Computed values

DFT-r2SCAN gives MgRhSn2 [Cmcm, no. 63] an energy above hull (E_hull) of 0.0 meV atom⁻¹, a cohesive energy (E_coh) of 3.82 eV per atom, a density of states at the Fermi energy of 0.32 per eV per atom, an unrenormalized Sommerfeld coefficient γ0 of 3.00 mJ/(mol K²), a density of 7.44 g/cm^3 and a formation energy per atom including spin-orbit coupling of -0.399 eV per atom.
DFT-r2SCAN gives Sr2CrN3 [P-1] a heat capacity Cv at 50 K of 24.0 J/(mol K), a heat capacity Cv at 100 K of 58.2 J/(mol K), a heat capacity Cv at 200 K of 96.6 J/(mol K), a heat capacity Cv at 298 K of 116.4 J/(mol K), a heat capacity Cv at 600 K of 138.6 J/(mol K) and a heat capacity Cv at 1000 K of 145.2 J/(mol K).